| Formula | Space group | Functional | Remark | Result |
|---|---|---|---|---|
| barium magnesium phosphide BaMg2P2 | P-3m1 | r²SCAN with spin–orbit coupling | - | Seebeck coefficient α at 900 K without doping -258 μV K⁻¹ |
| gold oxide AuO | C2/c | HSE06 with spin–orbit coupling | - | undoped Seebeck coefficient along the third-best conducting direction at 300 K -77 μV K⁻¹; undoped Seebeck coefficient along the third-best conducting direction at 600 K -72 μV K⁻¹; undoped Seebeck coefficient along the third-best conducting direction at 900 K -90 μV K⁻¹ |
| hafnium titanium palladium antimonide HfTi2Pd4Sb4 | I-42m | r²SCAN with spin–orbit coupling | The undoped crystal's own electrons and holes change the coefficient by 10 μV/K or more up to 10¹⁸ per cm³ at 600 K and up to 10¹⁹ at 900 K, and the second set's often at heavier doping and lower temperature too. Those values hang on the gap, and on giving electrons and holes the same relaxation time | undoped a-axis Seebeck coefficient at 600 K 258 μV K⁻¹; undoped a-axis Seebeck coefficient at 900 K 152 μV K⁻¹; intrinsic c-axis thermopower at 600 K -116 μV K⁻¹; intrinsic c-axis thermopower at 900 K -55 μV K⁻¹ |
| GaAlSb2 | P-4m2 | HSE06 with spin–orbit coupling | - | Seebeck coefficient α at 600 K without doping -310 μV K⁻¹; Seebeck coefficient α at 900 K without doping -216 μV K⁻¹ |
| stannite Cu2SiTe4Zn | - | r²SCAN with spin–orbit coupling | The undoped crystal's own electrons and holes change the coefficient by 10 μV/K or more up to 10¹⁹ per cm³ at 600 K and up to 10¹⁹ at 900 K, and the second set's often at heavier doping and lower temperature too. Those values, of which some even have their sign reversed, hang on the gap, and on giving electrons and holes the same relaxation time. r2SCAN usually makes a gap too narrow. HSE06 gives these bands a gap of 0.84 eV | undoped a-axis Seebeck coefficient at 300 K -214 μV K⁻¹; undoped a-axis Seebeck coefficient at 600 K -142 μV K⁻¹; undoped a-axis Seebeck coefficient at 900 K -107 μV K⁻¹; intrinsic c-axis thermopower at 300 K -121 μV K⁻¹; intrinsic c-axis thermopower at 600 K -52 μV K⁻¹; intrinsic c-axis thermopower at 900 K -20 μV K⁻¹ |
| bismuth telluride Bi2Te3 | P-3m1 | HSE06 with spin–orbit coupling | - | Seebeck coefficient α at 300 K without doping -77 μV K⁻¹; Seebeck coefficient α at 600 K without doping -52 μV K⁻¹; Seebeck coefficient α at 900 K without doping -38 μV K⁻¹ |
| AsBaSe2 | C2 | r²SCAN with spin–orbit coupling | - | Seebeck coefficient α at 900 K without doping -464 μV K⁻¹ |
| strontium zinc nitride SrZn2N2 | P-3m1 | HSE06 with spin–orbit coupling | - | Seebeck coefficient α at 900 K without doping -599 μV K⁻¹ |
| AsBi2Mg6N | Fm-3m | HSE06 with spin–orbit coupling | - | Seebeck coefficient α at 300 K without doping -416 μV K⁻¹; Seebeck coefficient α at 600 K without doping -192 μV K⁻¹; Seebeck coefficient α at 900 K without doping -152 μV K⁻¹ |
| β-BaP2Zn2 | - | r²SCAN with spin–orbit coupling | The undoped crystal's own electrons and holes change the coefficient by 10 μV/K or more up to 10¹⁸ per cm³ at 300 K, up to 10¹⁹ at 600 K and up to 10²⁰ at 900 K, and the second set's often at heavier doping and lower temperature too. Those values, of which some even have their sign reversed, hang on the gap, and on giving electrons and holes the same relaxation time. r2SCAN usually makes a gap too narrow. HSE06 gives these bands a gap of 0.53 eV | Seebeck coefficient α at 300 K without doping -59 μV K⁻¹; Seebeck coefficient α at 600 K without doping -58 μV K⁻¹; Seebeck coefficient α at 900 K without doping -50 μV K⁻¹ |
| potassium phosphide KP | P212121 | r²SCAN with spin–orbit coupling | - | undoped a-axis Seebeck coefficient at 900 K -273 μV K⁻¹; Sb (undoped, 900 K) -166 μV K⁻¹; intrinsic c-axis thermopower at 900 K -730 μV K⁻¹ |
| nickel hafnium sulfide NiHf2S4 | Cm | r²SCAN with spin–orbit coupling | The undoped crystal's own electrons and holes change the coefficient by 10 μV/K or more up to 10¹⁸ per cm³ at 300 K, up to 10¹⁹ at 600 K and up to 10²⁰ at 900 K, and the second set's often at heavier doping and lower temperature too. Those values, of which some even have their sign reversed, hang on the gap, and on giving electrons and holes the same relaxation time. r2SCAN usually makes a gap too narrow. HSE06 gives these bands a gap of 0.88 eV | thermoelectric power of the undoped crystal along its lowest-resistivity direction at 300 K 33 μV K⁻¹; thermoelectric power of the undoped crystal along its lowest-resistivity direction at 600 K -45 μV K⁻¹; thermoelectric power of the undoped crystal along its lowest-resistivity direction at 900 K -88 μV K⁻¹; thermopower S at 300 K (undoped, direction of second-highest electrical conductivity) 132 μV K⁻¹; thermopower S at 600 K (undoped, direction of second-highest electrical conductivity) 7 μV K⁻¹; thermopower S at 900 K (undoped, direction of second-highest electrical conductivity) -29 μV K⁻¹ |